First-principles data

Task: estimate the r2SCAN meta-GGA result for orthorhombic Al₄Ga₂Ba (Cmmm, orthorhombic).
Answer: unit-cell volume 295.8 Å³ and number of atoms in the cell 14